DFT results

According to r²SCAN+rVV10, InAlS3 (space group Cmc21) has an average phonon frequency of the In atoms of 128 1/cm, an average phonon frequency of the Al atoms of 253 1/cm and an average phonon frequency of the S atoms of 256 1/cm. At the r²SCAN level, KNa$_2$CuO$_2$ (space group I4mm) shows an average phonon frequency of the K atoms of 108 1/cm, an average phonon frequency of the Na atoms of 202 1/cm, an average phonon frequency of the Cu atoms of 177 1/cm and an average phonon frequency of the O atoms of 351 1/cm. According to r²SCAN, Rb$_2$PdF$_6$ (space group Fm-3m) has an average phonon frequency of the Rb atoms of 77 1/cm, an average phonon frequency of the Pd atoms of 273 1/cm and an average phonon frequency of the F atoms of 296 1/cm. At the r²SCAN level, monoclinic SnRhCa2O6 (space group P2_1/c, #14) shows an average phonon frequency of 337 1/cm, a Debye temperature from the mean phonon frequency of 646 K, a maximum phonon gap width Δω$_{max}$ of 46 1/cm, a zero-point energy correction of 62.7 meV/atom and a specific heat at constant volume at 298 K of 0.494 J/g·K. At the r²SCAN level, CsNa2Be6(BO3)5 (space group C2) shows an average phonon frequency of the Cs atoms of 48 1/cm, an average phonon frequency of the Na atoms of 177 1/cm, an average phonon frequency of the Be atoms of 696 1/cm, an average phonon frequency of the B atoms of 926 1/cm and an average phonon frequency of the O atoms of 541 1/cm. At the r²SCAN level, AlSnO$_3$ (space group P-31m) shows an average phonon frequency of the Al atoms of 425 1/cm, an average phonon frequency of the Sn atoms of 188 1/cm and an average phonon frequency of the O atoms of 492 1/cm. At the r²SCAN level, Ba$_3$B$_6$O$_{11}$(OH)$_2$ (space group Pc) shows an average phonon frequency of the Ba atoms of 99 1/cm, an average phonon frequency of the H atoms of 1726 1/cm, an average phonon frequency of the B atoms of 869 1/cm and an average phonon frequency of the O atoms of 532 1/cm. According to r²SCAN, CaTm$_2$S$_4$ (space group Pnma) has an average phonon frequency of the Ca atoms of 168 1/cm, an average phonon frequency of the Tm atoms of 107 1/cm and an average phonon frequency of the S atoms of 236 1/cm.